First-principles data

r2SCAN+rVV10 gives Y8Pt3Te4Se (R-3m) a unit cell volume (hexagonal axes) of 1289 Å³ and a number of atoms in the cell of 48.
r²SCAN gives Cs₂K₂Se (R-3m) a unit cell volume (hexagonal axes, 15 atoms) of 921.0 Å³ and a volume per atom of 61.40 Å³.
r²SCAN predicts that Tc₂C (P6₃/mmc) has a unit cell volume (6 atoms) of 67.62 Å³ and a volume per atom of 11.27 Å³.
SevenNet-l3i5 (machine-learned potential) predicts that vanadium dioxide (VO₂) (I4₁/amd) has a unit cell volume of 138.0 Å³ and a number of atoms in the cell of 12.
r²SCAN predicts that palladium monotelluride (PdTe) (R3m) has a unit cell volume (hexagonal axes) of 409.1 Å³, a number of atoms in the cell of 18 and a volume per atom of 22.73 Å³.
r²SCAN predicts that ordered CdSe₀.₈Te₀.₂ (R3m) has a unit cell volume (hexagonal axes) of 901.9 Å³, a number of atoms in the cell of 30 and a volume per atom of 30.06 Å³.
EAM (force field) gives ZrTaWMoAl₁₂ (Pmm2) a unit cell volume of 273.8 Å³, a number of atoms in the cell of 16 and a volume per atom of 17.11 Å³.
r²SCAN gives MoAg₃ (Pmmm) a unit cell volume of 67.09 Å³ and a number of atoms in the cell of 4.
r²SCAN gives Zr₉B₁₀N₄ (P-6m2) a unit cell volume (23 atoms) of 250.9 Å³ and a volume per atom of 10.91 Å³.
r2SCAN+rVV10 predicts that Mg2CdTe3 (Cc) has a unit cell volume of 810.5 Å³ and a number of formula units Z of 4.
r²SCAN gives tantalum carbide (TaC) (P6₃/mmc) a unit cell volume of 179.8 Å³ and a number of atoms in the cell of 16.
MACE-MPA-0 (machine-learned potential) predicts that Pt₅Cu (P-62m) has a unit cell volume (6 atoms) of 91.12 Å³.
r²SCAN predicts that HfZr₃Hg₂ (P4mm) has a unit cell volume of 133.1 Å³, a number of formula units Z of 1 and a volume per atom of 22.18 Å³.
r²SCAN predicts that Zr₅N₂ (C2/c) has a unit cell volume (Z = 4) of 485.5 Å³.
r2SCAN+D3(BJ)-ATM gives Y₂LuInO (P4/mmm) a unit cell volume of 105.0 Å³ and a number of formula units Z of 1.
GGA-PBEsol predicts that Cd₂Zn₃S₃Se₂ (R3m) has a unit cell volume (hexagonal axes) of 678.7 Å³ and a number of atoms in the cell of 30.
r²SCAN gives VW₄Mo (P-3m1) a unit cell volume of 92.52 Å³, a number of atoms in the cell of 6 and a volume per atom of 15.42 Å³.
r²SCAN predicts that MnCoAs6 (C2/m) has a unit cell volume of 588.8 Å³, a number of atoms in the cell of 32 and a volume per atom of 18.40 Å³.
PBE+D3(BJ) gives zinc-blende boron phosphide (F-43m) a unit cell volume of 91.45 Å³ and a number of formula units Z of 4.
CHGNet 0.3.0+D3(BJ) (machine-learned potential) predicts that orthorhombic silicon diselenide (Ibam) has a unit cell volume (12 atoms) of 311.7 Å³.
PBEsol+D3(BJ) gives Na4BrF3 (Pm-3m) a unit cell volume (8 atoms) of 128.7 Å³ and a volume per atom of 16.09 Å³.
SCAN gives CsVN2 (Fd-3m) a unit cell volume (32 atoms) of 578.2 Å³ and a volume per atom of 18.07 Å³.
HSE predicts that epsilon-iron(III) oxide has a unit cell volume of 423.6 Å³ and a number of atoms in the cell of 40.
r²SCAN predicts that AgCoAl (I4mm) has a unit cell volume (Z = 2) of 81.43 Å³ and a volume per atom of 13.57 Å³.